First-principles data

formula & symmetry & method & remark & result \\
\hline
TeSi₃O₈ & C2 & DFT-PBEsol & - & unit cell volume 373.0 Å³; number of formula units Z 2; volume per atom 15.54 Å³ \\
Lu₄Ge₂O & I4/mmm & DFT (r2SCAN) & - & unit cell volume (14 atoms) 289.2 Å³ \\
RbZrSF₃ & Pmma & r2SCAN+rVV10 & - & unit cell volume 251.9 Å³; number of atoms in the cell 12 \\
LiTlPaTe₃ & P2₁/m & r2SCAN+rVV10 & - & unit cell volume (Z = 2) 405.5 Å³ \\
Cd₄SeTe₃ & Pmm2 & DFT-PBEsol & - & unit cell volume 261.1 Å³; number of atoms in the cell 8; volume per atom 32.63 Å³ \\
TeN₂ & Fd3̄m & DFT (r2SCAN) & doubtful & unit cell volume (24 atoms) 622.0 Å³ \\
Ge₅Te₃ & P3̄m1 & r2SCAN+rVV10 & - & unit cell volume (Z = 10) 2154 Å³; volume per atom 26.93 Å³ \\
half-Heusler TaFeSb & F-43m & DFT-PBEsol & - & unit cell volume (Z = 4) 204.2 Å³; volume per atom 17.01 Å³ \\
Lu₂VAsO₈ & I4̄m2 & DFT-PBEsol & - & unit cell volume 304.4 Å³; number of formula units Z 2 \\
Hg₃SeTe₂ & P3m1 & Stillinger-Weber (force field) & - & unit cell volume 190.6 Å³; number of atoms in the cell 6 \\
BiSnTe & P3̄m1 & DFT (r2SCAN) & - & unit cell volume (Z = 4) 395.0 Å³; volume per atom 32.92 Å³ \\
CuCd2AlTe4 & I-42m & HSE06+D3 & - & unit cell volume 475.4 Å³; number of formula units Z 2 \\
SiGeN2O & Cc & MACE-MPA-0+D3(BJ) (machine-learned potential) & - & unit cell volume (20 atoms) 259.1 Å³; volume per atom 12.95 Å³ \\
Sc₃SbTe₂ & R3̄m & DFT-PBEsol & - & unit cell volume (hexagonal axes) 442.3 Å³; number of atoms in the cell 18 \\
rock-salt PbSe & Fm-3m & r2SCAN-L & - & unit cell volume (Z = 4) 237.7 Å³; volume per atom 29.71 Å³ \\
MgIn₈ & I4/mmm & DFT-PBEsol & - & unit cell volume (18 atoms) 449.0 Å³ \\
delafossite silver nickelate & R3̄m & DFT-PBEsol & - & unit cell volume (hexagonal axes) 133.2 Å³; number of atoms in the cell 12 \\
Sc₂O₂Se & P6₃/mmc & DFT (r2SCAN) & - & unit cell volume 143.0 Å³; number of formula units Z 2 \\
MoAg₄ & I4/mmm & PBEsol+D3(BJ)-ATM & - & unit cell volume 157.1 Å³; number of atoms in the cell 10 \\
C₉H₁₂N₂O₆ & P1 & r2SCAN+rVV10 & - & unit cell volume (58 atoms) 473.9 Å³; volume per atom 8.170 Å³ \\
FeNbTe₃ & P2₁/m & r2SCAN+rVV10 & - & unit cell volume (Z = 2) 267.7 Å³; volume per atom 26.77 Å³ \\
KNiP3O9 & R3 & r2SCAN+U+rVV10 & - & unit cell volume (hexagonal axes, Z = 3) 603.5 Å³ \\
B2 ScRu & - & rSCAN & - & unit cell volume 32.54 Å³; number of atoms in the cell 2 \\
In₃Zn & Pm3̄m & DFT-PBEsol & - & unit cell volume 91.07 Å³; number of atoms in the cell 4; volume per atom 22.77 Å³ \\
In₄PSb₃ & P4̄m2 & DFT (r2SCAN) & - & unit cell volume 261.2 Å³; number of formula units Z 1 \\
ZnSc₂S₄ thiospinel & - & DFT-PBEsol & - & unit cell volume (Z = 8) 1123 Å³ \\
Fe₂MnPd₃Ni₂ & Amm2 & PET-OMat-S (machine-learned potential) & not the ground state & unit cell volume 214.3 Å³; number of formula units Z 2 \\
Nb₂S & P4/nmm & HSE06+D3(BJ) & - & unit cell volume (Z = 2) 94.92 Å³ \\
Al₃P₂Sb & Imm2 & PET-OMat-S (machine-learned potential) & - & unit cell volume (Z = 2) 282.7 Å³; volume per atom 23.56 Å³ \\
BaSrSn₂S₆ & Imm2 & MACE-MPA-0 (machine-learned potential) & - & unit cell volume 508.0 Å³; number of formula units Z 2 \\
Ti₃Mo₃Co₇ & R3m & PET-OMat-S (machine-learned potential) & - & unit cell volume (hexagonal axes, Z = 3) 496.1 Å³ \\
Zr₃Pd₃GeSi₂ & Imm2 & DFT-PBEsol & - & unit cell volume (18 atoms) 332.8 Å³ \\